Simulation summary

r2SCAN run on ordered Hf0.5Zr0.5O2 (space group Pc, #7), Mg incorporated on the Hf sublattice neighboring W incorporated on the Hf sublattice (MgHf–WHf), an ordered alloy (remark: some electrons of Mg_Hf–W_Hf(-5) may be the host's own; Mg_Hf–W_Hf(-5) may not be converged) finished: metastable transition level (-4/-5) above Ev = 4.37 eV